{"formula": "SnI2O6F2", "sg": "P21", "case": "at 300 K", "xc": "r2SCAN+rVV10", "κ_L along a in a single 100 nm grain [W m-1 K-1]": 3.1, "lattice thermal conductivity along the b axis within a single 100 nm grain [W m-1 K-1]": 0.83, "intragrain lattice thermal conductivity along c for a grain size of 100 nm [W m-1 K-1]": 2.7}
{"formula": "Gd₂O₂Se (gadolinium oxyselenide)", "sg": "P3̄m1, trigonal", "case": "300 K", "xc": "r²SCAN", "median phonon mean free path for heat conduction [nm]": 44, "median speed of heat-carrying phonons [km/s]": 2.3, "median heat-carrier lifetime [ps]": 20}
{"formula": "magnesium hafnium nitride (MgHfN₂)", "sg": "I4₁/amd, tetragonal", "xc": "GW (G0W0@r2SCAN)", "calculated band gap [eV]": 1.93}
{"formula": "intermetallic Ca₆Ga₅", "sg": "Immm, orthorhombic", "xc": "r²SCAN", "number of electrons in occupied 4s states per Ga atom": 1.6, "Ga 4s-band center vs. E_F (occupied states) [eV]": -5.77, "number of electrons in occupied 4p states per Ga atom": 2.9, "Ga 4p-band center vs. E_F (occupied states) [eV]": -1.29}